{"formula": "CdCsScSe3", "sg": "Cmcm", "xc": "r2SCAN+rVV10, harmonic", "lowest Γ-point optical phonon frequency (r2SCAN, negative if imaginary) [cm-1]": 41, "r2SCAN wavenumber of the highest optical mode at Γ excluding the non-analytical term [cm-1]": 249, "r2SCAN frequency of the softest cell-doubling mode (imaginary shown as negative) [cm-1]": 25, "phonon ω_min (r2SCAN, negative if imaginary, else 0) [cm-1]": 0, "maximum phonon energy ħω_max (r²SCAN) [cm-1]": 265, "average phonon frequency (r2SCAN) [cm-1]": 123}